First-principles data

Crystal, Space group, Method, Cell volume (Z = 1) [Å³]
BeCd₃S₂Te₂, "Pm, no. 6", PET-OMat-S (machine-learned potential), 220.6